First-principles data

r2SCAN+rVV10 shifted to the HSE06 gap run on monoclinic K₂SrCd₂S₄ (space group C2/m, No. 12) finished: calculated absorption onset relative to the band gap = 0.23 eV, direct absorption onset at α = 10 μm⁻¹ = 3.96 eV, coefficient of direct absorption for 589 nm light = 0.00 per μm, ideal PCE at 0.5 μm absorber thickness (direct transitions only) = 7.1 %